Calculated properties

Compound & Symmetry & Method & Result \\
\hline
Mg$_{2}$HgN$_{2}$ & I4/mmm & r2SCAN-L & unit cell volume 129.2 Å³; number of formula units Z 2 \\
VSi & P2$_{1}$3 & hybrid DFT (HSE06) & cell volume V 103.0 Å³; number of formula units Z 4 \\
Gd2S3-type Y$_{2}$O$_{3}$ & Pnma & DFT (r2SCAN) & conventional cell volume (20 atoms) 256.0 Å³ \\
AlB$_{3}$N$_{2}$P$_{2}$ & Pmm2 & PET-OMAD-S+D3(BJ) (machine-learned potential) & unit cell volume (8 atoms) 99.03 Å³; volume per atom 12.38 Å³ \\